First-principles data

Crystal & Symmetry & Method & Result \\
\hline
Ti3PtN & Cmcm & r2SCAN meta-GGA & PDOS(E$_{F}$) of titanium 3d orbitals per eV per atom of Ti 0.85; PDOS(E$_{F}$) of platinum 5d orbitals per eV per atom of Pt 0.36; PDOS(E$_{F}$) of nitrogen 2p orbitals per eV per atom of N 0.059 \\
Au4Sn2GeBi & I4/mmm & r2SCAN meta-GGA & PDOS(E$_{F}$) of bismuth 6p orbitals per eV per atom of Bi 0.60 \\
LaFe2GeSi & I4mm & r2SCAN meta-GGA & PDOS(E$_{F}$) of lanthanum 5d orbitals per eV per atom of La 0.32; PDOS(E$_{F}$) of lanthanum 4f orbitals per eV per atom of La 0.059; PDOS(E$_{F}$) of iron 3d orbitals per eV per atom of Fe 0.64; PDOS(E$_{F}$) of germanium 4s orbitals per eV per atom of Ge 0.016; PDOS(E$_{F}$) of germanium 4p orbitals per eV per atom of Ge 0.16; PDOS(E$_{F}$) of silicon 3p orbitals per eV per atom of Si 0.16 \\
TaFePt$_{2}$ & P4/mmm & r2SCAN meta-GGA & PDOS(E$_{F}$) of tantalum 5d orbitals per eV per atom of Ta 0.77; PDOS(E$_{F}$) of iron 3d orbitals per eV per atom of Fe 0.94; PDOS(E$_{F}$) of platinum 5d orbitals per eV per atom of Pt 0.23 \\
Y2Ti2Ge2C & I4/mmm & r2SCAN meta-GGA & PDOS(E$_{F}$) of yttrium 4d orbitals per eV per atom of Y 0.35; PDOS(E$_{F}$) of titanium 3d orbitals per eV per atom of Ti 0.76; PDOS(E$_{F}$) of germanium 4s orbitals per eV per atom of Ge 0.005; PDOS(E$_{F}$) of germanium 4p orbitals per eV per atom of Ge 0.068; PDOS(E$_{F}$) of carbon 2p orbitals per eV per atom of C 0.064 \\
Y5Pd2Ga & I4/mcm & r2SCAN meta-GGA & PDOS(E$_{F}$) of yttrium 4d orbitals per eV per atom of Y 1.14; PDOS(E$_{F}$) of palladium 4d orbitals per eV per atom of Pd 0.14; PDOS(E$_{F}$) of gallium 4s orbitals per eV per atom of Ga 0.023; PDOS(E$_{F}$) of gallium 4p orbitals per eV per atom of Ga 0.65 \\
ScHfZn$_{3}$ & Cmcm & r2SCAN meta-GGA & PDOS(E$_{F}$) of scandium 3d orbitals per eV per atom of Sc 1.37; PDOS(E$_{F}$) of hafnium 5d orbitals per eV per atom of Hf 1.37; PDOS(E$_{F}$) of zinc 3d orbitals per eV per atom of Zn 0.020 \\
Mg$_{16}$IrAl$_{12}$ & Cm & r2SCAN meta-GGA & PDOS(E$_{F}$) of iridium 5d orbitals per eV per atom of Ir 0.46; PDOS(E$_{F}$) of aluminum 3p orbitals per eV per atom of Al 0.31 \\
Sr$_{2}$SnGeTe$_{5}$ & Cmc2$_{1}$ & r²SCAN+rVV10 & PDOS(E$_{F}$) of strontium 4d orbitals per eV per atom of Sr 0.029; PDOS(E$_{F}$) of tin 5s orbitals per eV per atom of Sn 0.17; PDOS(E$_{F}$) of tin 5p orbitals per eV per atom of Sn 0.042; PDOS(E$_{F}$) of germanium 4s orbitals per eV per atom of Ge 0.036; PDOS(E$_{F}$) of germanium 4p orbitals per eV per atom of Ge 0.056; PDOS(E$_{F}$) of tellurium 5s orbitals per eV per atom of Te 0.004 \\
BiRhSbO$_{6}$ & P-31c & r2SCAN meta-GGA & PDOS(E$_{F}$) of bismuth 6s orbitals per eV per atom of Bi 0.086; PDOS(E$_{F}$) of bismuth 6p orbitals per eV per atom of Bi 0.046; PDOS(E$_{F}$) of rhodium 4d orbitals per eV per atom of Rh 2.27; PDOS(E$_{F}$) of antimony 5s orbitals per eV per atom of Sb 0.022; PDOS(E$_{F}$) of antimony 5p orbitals per eV per atom of Sb 0.028; PDOS(E$_{F}$) of oxygen 2p orbitals per eV per atom of O 0.33 \\
FeRh$_{14}$Cu & Amm2 & r2SCAN meta-GGA & PDOS(E$_{F}$) of iron 3d orbitals per eV per atom of Fe 0.49; PDOS(E$_{F}$) of rhodium 4d orbitals per eV per atom of Rh 1.30; PDOS(E$_{F}$) of copper 3d orbitals per eV per atom of Cu 0.51 \\
Y$_{6}$Sn$_{2}$AsTe$_{3}$ & C2/m & r²SCAN+rVV10 & PDOS(E$_{F}$) of yttrium 4d orbitals per eV per atom of Y 0.33; PDOS(E$_{F}$) of tin 5s orbitals per eV per atom of Sn 0.001; PDOS(E$_{F}$) of tin 5p orbitals per eV per atom of Sn 0.13; PDOS(E$_{F}$) of arsenic 4s orbitals per eV per atom of As 0.002; PDOS(E$_{F}$) of arsenic 4p orbitals per eV per atom of As 0.038; PDOS(E$_{F}$) of tellurium 5s orbitals per eV per atom of Te 0.002 \\
La$_{2}$FeO$_{5}$ & Pnma & r²SCAN+U & PDOS(E$_{F}$) of lanthanum 5d orbitals per eV per atom of La 0.007; PDOS(E$_{F}$) of lanthanum 4f orbitals per eV per atom of La 0.006; PDOS(E$_{F}$) of iron 3d orbitals per eV per atom of Fe 0.11; PDOS(E$_{F}$) of oxygen 2p orbitals per eV per atom of O 0.11 \\
MgPdIr$_{2}$O$_{6}$ & Cmmm & r2SCAN meta-GGA & PDOS(E$_{F}$) of palladium 4d orbitals per eV per atom of Pd 0.46; PDOS(E$_{F}$) of iridium 5d orbitals per eV per atom of Ir 1.09; PDOS(E$_{F}$) of oxygen 2p orbitals per eV per atom of O 0.21 \\
C15 UIr$_{2}$ & - & r2SCAN meta-GGA & PDOS(E$_{F}$) of uranium 6d orbitals per eV per atom of U 0.55; PDOS(E$_{F}$) of uranium 5f orbitals per eV per atom of U 2.10; PDOS(E$_{F}$) of iridium 5d orbitals per eV per atom of Ir 0.50 \\
KCuSnTe3 & P21/m & r²SCAN+rVV10 & PDOS(E$_{F}$) of copper 3d orbitals per eV per atom of Cu 0.051; PDOS(E$_{F}$) of tin 5s orbitals per eV per atom of Sn 0.12; PDOS(E$_{F}$) of tin 5p orbitals per eV per atom of Sn 0.007; PDOS(E$_{F}$) of tellurium 5s orbitals per eV per atom of Te 0.002; PDOS(E$_{F}$) of tellurium 5p orbitals per eV per atom of Te 0.13 \\